[PBE0] monoclinic HfO2 (P21/c), S on O's site next to interstitial F (remark: S_O–F_i(+6) can rearrange into a lower defect; S_O–F_i(+6) may not be converged; S_O–F_i can rearrange into a lower defect; the host may rearrange around S_O(+6); S_O(+6) may not be converged; the host may rearrange around F_i(0); F_i can rearrange into a lower defect): pair binding energy (energy cost of separating the pair) for (S(O)–F(i))⁶⁺ formed from S(O)⁶⁺ + F(i)⁰ = 1.98 eV